We ran DFT (r2SCAN) on Sr<sub>4</sub>Pd (No. 221) and found that its small-sphere absorption in water over the 400–700 nm range is 59 μm²/μm³ and its small-sphere absorption in water over the 700–1350 nm range is 6.5 μm²/μm³.
When NbPtZn (Immm) is calculated with DFT (r2SCAN), the small-sphere absorption in water over the 400–700 nm range is 11 μm²/μm³ and the small-sphere absorption in water over the 700–1350 nm range is 3.0 μm²/μm³.